Simulation summary

According to r2SCAN + spin-orbit coupling, V3Ni4Si4 (Immm) has a magnetocrystalline anisotropy constant of 0.082 MJ/m³ and a magnetocrystalline energy of 0.023 meV per magnetic atom.